r2SCAN meta-GGA predicts that marcasite iron ditelluride has a unit-cell volume (Z = 2) of 127.1 Å³.

r2SCAN+D4 predicts that bismuth oxyiodate (BiO(IO₃)) [Pca2₁, orthorhombic] has a unit-cell volume of 355.7 Å³, a number of formula units Z of 4 and a volume per atom of 14.82 Å³.

HISS+SOC predicts that Hf₂TiTe₃H₆ [Cm, monoclinic] has a unit-cell volume of 316.7 Å³, a number of atoms in the cell of 24 and a volume per atom of 13.20 Å³.

DFT-LDA gives Sc2O3 [P63/mmc] a unit-cell volume of 117.3 Å³, a number of atoms in the cell of 10 and a volume per atom of 11.73 Å³.

PET-OMat-S (machine-learned potential) gives CuGa₄AlTe₈ [P4̄2m, tetragonal] a unit-cell volume (14 atoms) of 437.8 Å³ and a volume per atom of 31.27 Å³.

r2SCAN+D3(BJ) predicts that RuGe [Pm-3m] has a unit-cell volume of 26.92 Å³ and a number of atoms in the cell of 2.

r2SCAN+U gives SrLaMnSbO₆ [Pc, monoclinic] a unit-cell volume (Z = 2) of 265.4 Å³.

BLYP predicts that LiO [P42/mnm] has a unit-cell volume (8 atoms) of 84.47 Å³.